With MS-PBEl, we obtain for tantalum indium fluoride (TaInF6) in Fm-3m a cell volume V (32 atoms) of 867.5 Å³.
With r2SCAN+rVV10, we obtain for CsYGeS4 in P21/m a cell volume V of 378.8 Å³ and a number of formula units Z of 2.
Calculations on indium gallium aluminum selenide (In2GaAlSe6) in Cm with PBE yield a conventional cell volume of 506.8 Å³, a number of atoms in the cell of 20 and a volume per atom of 25.34 Å³.
Calculations on intermetallic ScFe4Be8 in I4/mmm with PBE yield a conventional cell volume of 267.0 Å³, a number of atoms in the cell of 26 and a volume per atom of 10.27 Å³.
Calculations on InTeI in P21/c with PET-OMat-S+D3(BJ) (machine-learned potential) yield a unit cell volume (12 atoms) of 423.9 Å³.
Calculations on NaHF2 in R-3m with PBEsol yield a cell volume V (hexagonal axes, Z = 3) of 143.9 Å³.
With PET-MAD-S 1.6 (machine-learned potential), we obtain for intermetallic ZrZn7 in Fm-3m a unit cell volume of 516.0 Å³, a number of atoms in the cell of 32 and a volume per atom of 16.13 Å³.
Calculations on CsCl-type InLa with LDA yield a volume of the unit cell of 58.00 Å³ and a number of atoms in the cell of 2.
Calculations on full-Heusler Ni2NbSn with LDA yield a volume of the unit cell (Z = 4) of 223.0 Å³ and a volume per atom of 13.94 Å³.
Calculations on lithium calcium silver fluoride (LiCa2AgF6) in R3 with r2SCAN+D4 yield a conventional cell volume (hexagonal axes) of 418.8 Å³ and a number of formula units Z of 3.
With r2SCAN+rVV10, we obtain for Bi2As2Se3Te3 in R3m a volume of the conventional unit cell (hexagonal axes) of 859.5 Å³ and a number of atoms in the cell of 30.
With BLYP, we obtain for lithium cadmium phosphide (Li4CdP2) in R-3m a unit cell volume (hexagonal axes) of 426.0 Å³ and a number of formula units Z of 3.
Calculations on silver sulfide (Ag2S) in Cmcm with MACE-MPA-0+D3(BJ) (machine-learned potential) (remark: doubtful: it relaxed to a cell whose proportions differ from the given one's by over 8%) yield a cell volume V of 229.2 Å³, a number of atoms in the cell of 12 and a volume per atom of 19.10 Å³.
With PBEsol, we obtain for Sr2SnGe3(PO4)6 in Cm a unit cell volume (72 atoms) of 882.0 Å³.
With PBE, we obtain for strontium titanium lead oxide (Sr2TiPbO6) in P4/mmm a unit cell volume of 139.9 Å³ and a number of formula units Z of 1.
With r2SCAN, we obtain for intermetallic HfPt5Bi2 in I4/mmm a cell volume V of 326.7 Å³, a number of atoms in the cell of 16 and a volume per atom of 20.42 Å³.
With PBE, we obtain for intermetallic Ac2MgTl in Fm-3m a unit cell volume of 562.6 Å³ and a number of atoms in the cell of 16.
Calculations on strontium iron platinum oxide (Sr2FePtO6) in P4/mmm with SevenNet-l3i5 (machine-learned potential) yield a unit cell volume (Z = 1) of 126.7 Å³.
With PBEsol, we obtain for strontium gold arsenide (SrAuAs) in P63/mmc a unit cell volume of 144.7 Å³ and a number of formula units Z of 2.
With SevenNet-l3i5 (machine-learned potential), we obtain for CaSrHf2O6 in P4/mmm a unit cell volume of 140.1 Å³ and a number of formula units Z of 1.
Calculations on intermetallic Y4In in I4/m with r2SCAN yield a volume of the conventional unit cell of 301.4 Å³ and a number of atoms in the cell of 10.
Calculations on gold carbide (AuC6) in P6/mmm with CHGNet 0.3.0 (machine-learned potential) (remark: doubtful: it relaxed to a cell whose proportions differ from the given one's by over 8%) yield a unit-cell volume (7 atoms) of 96.68 Å³.
With r2SCAN, we obtain for intermetallic MgCd in R-3m a unit cell volume (hexagonal axes) of 130.3 Å³ and a number of formula units Z of 3.
Calculations on Pd2I2BrCl in P1 with r2SCAN+rVV10 yield a conventional cell volume (6 atoms) of 167.2 Å³ and a volume per atom of 27.87 Å³.
With r2SCAN+rVV10, we obtain for Ba2BiNbO6 in C2/m a volume of the conventional unit cell (Z = 2) of 312.2 Å³ and a volume per atom of 15.61 Å³.
Calculations on monoclinic Cu2SiS3 with vdW-DF3-opt1 yield a unit cell volume (Z = 4) of 413.8 Å³.
Calculations on Ge3N4 in I-43d with PBE yield a unit cell volume of 324.8 Å³ and a number of atoms in the cell of 28.
Calculations on titanium telluride (TiTe2) in P63mc with rVV10 yield a cell volume (6 atoms) of 170.2 Å³.
Calculations on TiO2 in P4/nmm with r2SCAN+D4 yield a cell volume V (Z = 2) of 62.76 Å³ and a volume per atom of 10.46 Å³.
With r2SCAN+U, we obtain for lithium chromium osmium oxide (Li4CrOsO6) in C2 a unit cell volume (Z = 2) of 211.4 Å³ and a volume per atom of 8.810 Å³.
With GFN1-xTB (tight binding), we obtain for W2SSe3 in P21/m a volume of the unit cell (12 atoms) of 220.6 Å³ and a volume per atom of 18.38 Å³.
With r2SCAN+SOC, we obtain for niobium tungsten titanium carbide (Nb3WTi2C6) in P-3m1 a unit-cell volume (Z = 1) of 128.8 Å³ and a volume per atom of 10.73 Å³.